Calculated properties

NbNiGe (P-62m, no. 189)
functional: PET-OMat-S (machine-learned potential)
remark: without LO-TO splitting
maximum zone-center phonon frequency (no LO-TO splitting): 283 cm^-1

Sn2Pb3Se2Te3 (R3m)
functional: SevenNet-l3i5 (machine-learned potential)
remark: without LO-TO splitting
maximum zone-center phonon frequency (no LO-TO splitting): 141 cm^-1

Tl2Mn(SO4)2·6H2O (P21/c)
functional: r²SCAN+U+rVV10
remark: without LO-TO splitting
maximum zone-center phonon frequency (no LO-TO splitting): 3482 cm^-1

Nb<sub>2</sub>S<sub>9</sub> (P-1, no. 2)
functional: r²SCAN+rVV10
remark: without LO-TO splitting
maximum zone-center phonon frequency (no LO-TO splitting): 561 cm^-1

LiPdAlF<sub>6</sub> (P-31c, no. 163)
functional: r²SCAN
remark: without LO-TO splitting
maximum zone-center phonon frequency (no LO-TO splitting): 698 cm^-1

Fe<sub>15</sub>O<sub>16</sub> (C2/m, no. 12)
functional: r²SCAN+U
remark: has imaginary modes; without LO-TO splitting
maximum zone-center phonon frequency (no LO-TO splitting): 656 cm^-1

tetragonal Ca3SbIBr2 (P4/mmm)
functional: GGA-PBEsol
remark: without LO-TO splitting
maximum zone-center phonon frequency (no LO-TO splitting): 233 cm^-1

LuCuOTe (P4/nmm)
functional: GGA-PBEsol
remark: without LO-TO splitting
maximum zone-center phonon frequency (no LO-TO splitting): 513 cm^-1